DFT results

| Crystal | Space group | Theory | ΔE$_{f}$ [eV/atom] |
|---|---|---|---|
| NaGa(CO$_{3}$)$_{2}$ | R$\bar{3}$ | DFT (r2SCAN) | -1.77 |
| FeAsO | P2$_{1}$/c | DFT (r2SCAN) | -0.58 |
| V$_{3}$Fe$_{3}$Sn$_{4}$ | P4/mmm | DFT (r2SCAN) | 0.17 |
| PdSO$_{4}$ | C2/c | DFT (r2SCAN) | -1.06 |
| Mg$_{3}$ZnO$_{4}$ | Pmmm | DFT-PBEsol | -2.43 |
| K$_{5}$NbO$_{5}$ | Pbcm | DFT (r2SCAN) | -2.07 |
| BaAu5In | R-3m | DFT (r2SCAN) | -0.48 |
| cavoite (CaV$_{3}$O$_{7}$) | - | r²SCAN+U | -2.72 |